{"compound": "BaTl₂As₂", "space_group": "R-3m", "method": "DFT (LDA)", "density of states within about 0.2 eV of the Fermi level [states/eV per atom]": 0.057}
{"compound": "CuAl", "space_group": "Pmmm", "system": "on the lattice of PtAl", "method": "DFT (PBEsol)", "density of states within about 0.2 eV of the Fermi level [states/eV per atom]": 0.380}
{"compound": "Ba₄LaO₅(1 0 0) surface", "space_group": "I4", "system": "17.1 Å slab", "method": "WC", "density of states within about 0.2 eV of the Fermi level [states/eV per atom]": 0.254}
{"compound": "LaSm₃N₄", "space_group": "Pm-3m", "system": "uniaxially strained by -3.6% along [110], zero transverse strain", "method": "DFT (PBEsol)", "remark": "doubtful: the average over energy may be far from the value at the Fermi level itself, and can even change the other way", "density of states within about 0.2 eV of the Fermi level [states/eV per atom]": 2.406}